Computed values

Within r2SCAN, Y4Ni2Zn5 (space group No. 10) is found to have a Re ε_r at 633 nm wavelength of -9.7 and an absorptive part ε_2 of the complex permittivity for 633 nm light of 16. V2Cr2C3 (space group C2/m) was studied in r2SCAN, where its V-3d N(E_F) per eV per V atom equals 1.07, its Cr-3d N(E_F) per eV per Cr atom equals 0.99 and its C-2p N(E_F) per eV per C atom equals 0.075. FeAl2B2 (space group No. 127) (plane: (0 0 1), along: 1 0 0) was studied in r2SCAN, where its peak shear stress of the perfect crystal on (001) along the a axis equals 14.9 GPa and its shear strain at peak stress equals 20 %. Within r2SCAN, LaSc(AsO4)2 (space group No. 164) (remark: has imaginary modes) is found to have a softest phonon mode frequency (negative if unstable) of -102 cm^-1, a phonon cut-off frequency ν_max of 988 cm^-1 and a maximum longitudinal phonon frequency at the Gamma point of 958 cm^-1. Within r2SCAN, Mo 3d in ordered W0.5Mo0.5Se2 (space group No. 187) (reference: molybdenum, in space group 229) is found to have a core-level binding energy referenced to the VBM of 228.36 eV, a XPS chemical shift of 0.46 eV, an initial-state contribution to the core-level shift of 0.31 eV and a final-state relaxation component of ΔBE of 0.14 eV. Within r2SCAN, MgCuTe2 (space group No. 38) is found to have an average DOS within approximately ±0.2 eV of the Fermi level of 0.414 states/eV per atom, an average band velocity magnitude at E_F of 5.298 10⁵ m/s, a direction-averaged Drude plasma frequency of 3.840 eV and a directionally averaged resistivity–mean free path product of 20.94 10⁻¹⁶ Ω m². ZrTiPt (space group No. 38) was studied in r2SCAN, where its ΔE_f equals -0.76 eV atom⁻¹. S2I2O11 (space group No. 33) was studied in r2SCAN+rVV10, where its energy above the ground-state hull equals 8 meV atom⁻¹, its E_coh equals 3.49 eV atom⁻¹, its mass per unit volume equals 3.83 g/cm3 and its E_form (SOC) equals -0.792 eV atom⁻¹. Within r2SCAN+rVV10 with HSE06 band edges, cubic NaF (100) with an orthorhombic P (010) overlayer is found to have a band offset VBM(P) − VBM(NaF) of 3.90 eV and a band offset CBM(P) − CBM(NaF) of -4.54 eV. Within r2SCAN+rVV10, CoCrSe2 (space group No. 25) (evaluated at temperature T = 600 K) is found to have a percentage ratio of third-order to harmonic forces under classical thermal sampling of 29, a percent of heat-carrying phonon scattering due to four-phonon processes of 17 and a tunnelling contribution as a percentage of thermal conductivity of 1. Within r2SCAN, beta-TiFeH (space group No. 51) is found to have a Curie temp. of 724 K, a MFA critical temperature T_c of 880 K, a θ_CW of 880 K and a magnon energy bandwidth of 719 meV. Within r2SCAN, VMo2Si (space group No. 40) is found to have a Re ε_r at 633 nm wavelength of 6.0 and an absorptive part ε_2 of the complex permittivity for 633 nm light of 38.